Simulation summary

DFT (r2SCAN) gives Ti2Ni9As (P4/mmm) (remark: metallic, and in good metals electrons carry most of the heat) a Pugh's ratio B/G of 2.15, a longitudinal acoustic velocity of 6.31 km/s, a transverse acoustic velocity of 3.38 km/s, an average elastic wave velocity vm of 3.77 km/s, a T_Debye of 500 K and a glass limit of κ_lat of 1.4 W m-1 K-1.

r2SCAN+rVV10 with HSE06 band edges predicts that a P dopant on a S site (P_S) in Ta2PdS6 (C2/m) (site 4i at 0.01 0 0.24) has an acceptor ionization energy (0/-) of 0.04 eV and an acceptor level (0/-) below Ec of 0.26 eV.